Computed values

Formula	Space group	Functional	Remark	Result
Nb$_3$V$_8$Sn	P3m1, trigonal	DFT-r2SCAN	-	states at Fermi level with spin-orbit coupling 0.86 per eV per atom
Nb$_2$Mo$_4$IrPt	Pmmm, orthorhombic	PET-OMat-S (machine-learned potential)	without LO-TO splitting	top optical phonon 333 cm⁻¹
silver tantalate	P4/mbm, tetragonal	DFT-r2SCAN	has imaginary modes; without LO-TO splitting	top optical phonon 887 cm⁻¹
CuS$_2$(100) [Pa$\bar{3}$]/CoO(100) [Fm$\bar{3}$m] interface	-	r²SCAN+rVV10	-	shortest distance across 2.37 Å; interface dipole 1.69 eV
La$_5$GaSn$_2$	I4/mcm, tetragonal	DFT-r2SCAN	-	field gradient Vzz (Ga) 8.76 ×10²¹ V/m²; field gradient's asymmetry (Ga) 0.00; quadrupole coupling size (Ga) 36.2 MHz; highest NQR line (Ga) 18.1 MHz; field gradient Vzz (Sn) 8.80 ×10²¹ V/m²; field gradient's asymmetry (Sn) 0.87
TeSeO$_4$	C2, monoclinic	DFT-HSE06	-	theoretical band gap 4.3 eV
Ti$_4$RuIrSi$_4$	C2/m, monoclinic	optB88-vdW	-	volume 15 Å³ per atom
CaZnFe2Ti4O12	Immm	r²SCAN+U	-	energy of formation -2.8 eV per atom